| compound | space group | method | result |
|---|---|---|---|
| La11Y12SbO24(O2)12 | Cm, monoclinic | r²SCAN | unit cell volume (Z = 2) 2032 Å³ |
| PbGe3Te4 | Pm | r²SCAN | unit cell volume (Z = 1) 241.3 Å³ |
| La4SnPS2 | P2/m, monoclinic | r2SCAN+rVV10 | unit cell volume (8 atoms) 227.7 Å³; volume per atom 28.46 Å³ |
| LaInN2 | R-3m, rhombohedral | r²SCAN | unit cell volume (hexagonal axes) 184.6 Å³; number of atoms in the cell 12; volume per atom 15.38 Å³ |